Simulation summary

the Boltzmann equation for a metal (r2SCAN, scaled by Ziman's formula, with PBEsol's spin-orbit correction) predicts that L12 TiPt₃ has a phonon contribution to the electrical resistivity at 77 K (Ziman formula) of 3.31 μΩ·cm.